Computed values

compound  symmetry  system  method  cleavage energy Ecl [J m⁻²]
Bi2SSe2  R3m, no. 160  2D sheet, 3 layers  rVV10  0.43
SnLa2I2  P-3m1, no. 164  2D sheet, 2 layers  rVV10  0.26
CaMgP2Se6  R3  sheet, 2 layers  MACE-MPA-0+D3(BJ) (machine-learned potential)  0.30
Sn2ZrSSe5  Cm, no. 8  2D sheet, 2 layers  r²SCAN+D3(BJ)  0.31
orthorhombic SiAs2  -  2D sheet, 3 layers  rVV10  0.44
Mo3WTaS10  Cm, no. 8  2D sheet, 1 layer  r²SCAN+D3(BJ)  0.48
PtHf2S3Se3  Cm, no. 8  2D sheet, 2 layers  MACE-MPA-0+D3(BJ) (machine-learned potential)  0.51
Si2Te2I  P-1, no. 2  2D sheet, 2 layers  r²SCAN+D3(BJ)  0.19